silver cobalt sulfide (AgCoS2) in R-3m, (10-14) face, terminated by S over AgCo, from the bulk band edges / HSE / surface EA 4.12 eV
barium platinum oxide (Ba4PtO6) in R-3c, (10-11) face, terminated by O over 2 Ba, from the bulk band edges / HSE / surface EA -0.25 eV
lanthanum aluminum oxide (La2Al4O9) in Pbam, (100) face, terminated by La (out of LaAlO2) over AlO2 (out of LaAlO2) and 2 O, from the bulk band edges / r²SCAN / surface EA -1.26 eV
barium indium oxide (Ba3In4O9) in R32, (01-12) face, terminated by BaO over O, from the bulk band edges / r²SCAN / surface EA 2.08 eV
Al2Br3P3Si2, isolated sheet / N12-SX (remark: doubtful) / EA 3.14 eV
Ga2Ge2O7 in C2/m, (110) surface, ending in 2 O over Ga, from the bulk band edges / HSE / surface EA 4.97 eV
(101)-oriented F4O2Rb2Te surface in I4/m, 10.2-Å-thick slab / r²SCAN / surface EA 2.50 eV
(10-12)-oriented BaCu2GeS4 surface in P3_121, terminated by CuS2 over Ge, from the bulk band edges / HSE / surface EA 3.09 eV
Ru-Ga compound RuGa2 in Fddd, (010) face, terminated by Ga over Ru, from the bulk band edges / HSE / surface EA 3.95 eV
ordered PtS0.5Se1.5, isolated sheet / HSEsol (remark: doubtful) / EA 4.45 eV
(100)-oriented orthorhombic cadmium metastannate surface, 11.2-Å-thick slab / GGA-PBEsol / surface EA 5.54 eV